Simulation summary

C12H12Eu2O16 (space group P-1) by r2SCAN+rVV10 -> rigidity modulus 15.8 GPa, elastic modulus 41.2 GPa, lateral contraction ratio ν 0.30, crystal density 2.77 g/cc, K 25.0 GPa, Ranganathan–Ostoja-Starzewski anisotropy index 4.2
TiMnCo2 (space group P4/mmm) by r2SCAN + spin-orbit coupling -> magnetic anisotropy constant K 0.55 MJ/m³, anisotropy energy E_ani 0.058 meV per magnetic atom, magnetic anisotropy field HK 1.2 T, κ (magnetic hardness) 0.72, theoretical limit of the magnetic energy product (BH)_max 269 kJ/m³, μ₀M_spin 1.16 T